First-principles data

| Crystal | Space group | Method | Result |
|---|---|---|---|
| beta-cristobalite SiO2 | #122 | HSE06 hybrid DFT | volume of the conventional unit cell 185.2 Å³; number of atoms in the cell 12 |
| Cr6Fe8Ni8As7 | I-42m | DFT (PBE) | volume of the conventional unit cell 732.5 Å³; number of atoms in the cell 58 |
| Li5SbTe | #109 | r²SCAN+rVV10 | volume of the conventional unit cell 553.6 Å³; number of atoms in the cell 28 |
| Sr3Co8Si4 | #139 | r2SCAN meta-GGA | volume of the conventional unit cell (Z = 2) 551.7 Å³; volume per atom 18.39 Å³ |